{"compound": "Rh₂Ni₄In₇Sn", "space_group": "Pm", "method": "HSE06", "volume of the unit cell [Å³]": 264.1, "number of atoms in the cell": 14}
{"compound": "NaLi₂N", "space_group": "Fm-3m", "method": "r2SCAN", "volume of the unit cell (16 atoms) [Å³]": 150.6}